Crystal, Symmetry, Case, Method, Remark, Result
B_Si at the Mo(110)/4H-SiC(0001) interface, -, 1.22×10¹⁴ per cm², r2SCAN, the cell has a built-in field; a lone dopant may differ; an idealized interface; this method failed its lab check on Si and Ge, "n-type Schottky barrier ΦBn 1.53 eV; Schottky barrier height to p-type material, φBp 1.07 eV"
ScMg3Ag2, "Pmc21, orthorhombic", -, r2SCAN, -, ρλ along the worst axis 31.7 ×10⁻¹⁶ Ω m²
Mn2VO6, "P42/mnm, tetragonal", -, r²SCAN+U, -, B0 239 GPa
BaPd5Si2(103) slab, "Immm, orthorhombic", -, r2SCAN, -, work function φ 3.72 eV
CaY2TiP4, "P2/m, monoclinic", -, r2SCAN, -, N(E) within ~0.4 eV of EF 0.179 states/eV per atom
WAlGe, "Fdd2, orthorhombic", -, r2SCAN, -, lightness in the CIE L*a*b* color space 74; CIELAB a* 2; CIE b* 1; CIELAB chroma C* 2
a-Hf0.59Si0.41O1.15N0.57, -, -, r²SCAN+rVV10, a learned potential made the glass, mass per unit volume 6.87 g cm⁻³
Cu2InGaSe3S, Cm, -, PBEsol, -, transverse sound velocity vt of the polycrystalline aggregate 2.222 km s⁻¹; Debye temperature ΘD from the average sound velocity 265.3 K
CsYCu2P2, "P-3m1, trigonal", -, HSE06, -, calculated electronic band gap 0.00 eV
Ca2BiGaO6, "P21/c, monoclinic", mobile electrons, r²SCAN+SOC, -, Seebeck coefficient at 600 K and a carrier concentration of 1e+18 cm⁻³ -524 μV K⁻¹; Seebeck coefficient at 600 K and a carrier concentration of 1e+19 cm⁻³ -328 μV K⁻¹; Seebeck coefficient at 600 K and a carrier concentration of 1e+20 cm⁻³ -149 μV K⁻¹; Seebeck coefficient at 600 K and a carrier concentration of 1e+21 cm⁻³ -46 μV K⁻¹
AsTeSe2, "P1, triclinic", -, r²SCAN+D4, -, theoretical density 4.45 g cm⁻³; formation energy ΔEcp relative to the most competing phases 58 meV atom⁻¹
PaGe3, "Pm-3m, cubic", -, r2SCAN, -, Vzz(Pa) 0.00 ×10²¹ V/m²; Vzz(Ge) 16.6 ×10²¹ V/m²; asymmetry parameter η of the Ge EFG tensor 0.00; absolute value of eQV_zz/h at the germanium nucleus 78.7 MHz; highest ν_NQR(Ge) 13.1 MHz
Co3RhSe8, "C2/m, monoclinic", -, r²SCAN+rVV10, -, ρλ along the worst axis 24.5 ×10⁻¹⁶ Ω m²
Mg2AgInSe4, I-42m, +1.5% biaxial strain in the (100) plane, r2SCAN, -, volume per atom 27.4 Å³ per atom
Ruddlesden–Popper Ba3Sn2O7, -, mobile electrons, r²SCAN+SOC, -, Seebeck coefficient at 600 K and a carrier concentration of 1e+18 cm⁻³ -468 μV K⁻¹; Seebeck coefficient at 600 K and a carrier concentration of 1e+19 cm⁻³ -274 μV K⁻¹; Seebeck coefficient at 600 K and a carrier concentration of 1e+20 cm⁻³ -111 μV K⁻¹
amorphous Al53Mg47 oxynitride with 7% N, -, -, r²SCAN+rVV10, a learned potential made the glass, harmonic phonon specific heat at 100 K 0.252 J/(g K); harmonic phonon specific heat at 150 K 0.442 J/(g K); harmonic phonon specific heat at 200 K 0.605 J/(g K); harmonic phonon specific heat at 250 K 0.735 J/(g K); harmonic phonon specific heat at 300 K 0.834 J/(g K); harmonic phonon specific heat at 400 K 0.968 J/(g K)
Sr2MgAlN3, "P21/c, monoclinic", -, r2SCAN, -, volume per atom 16.0 Å³ per atom
PbI2/BiITe van der Waals heterostructure, -, -, r²SCAN+rVV10 with HSE06 band edges, this method failed a lab check: barrier for holes, valence-band edge of the bottom layer above that of the top layer 1.008 eV
RbNaBeI4, "P21/m, monoclinic", -, r²SCAN+rVV10, -, energy above the convex hull 15 meV atom⁻¹; E_coh per atom 2.86 eV atom⁻¹; theoretical density 4.03 g cm⁻³; formation energy with SOC -1.176 eV atom⁻¹
L10 titanium aluminide, -, "-3% uniaxial strain along [001], other dimensions held", HISS, -, lowest zone-center optical phonon frequency (negative if imaginary) 306.9 cm^-1
CsAsSe2, "Pbca, orthorhombic", Sn_As defect, DD-RSH-CAM, further charges may be stable, transition level ε(0/−) measured from the VBM 1.09 eV; transition level ε(0/−) measured down from the CBM 1.41 eV
Ga4As3N, P-43m, -, r2SCAN, -, volume per atom 19.4 Å³ per atom
Ti2Ag3, "C2/m, monoclinic", -, SevenNet-l3i5 (machine-learned potential), -, lowest zone-center optical phonon frequency (negative if imaginary) 109.2 cm^-1
Fe7Ir, I4/mmm, -, r2SCAN, -, density of states at the Fermi level with spin-orbit coupling 0.59 per eV per atom; SOC-corrected cohesive energy 4.92 eV atom⁻¹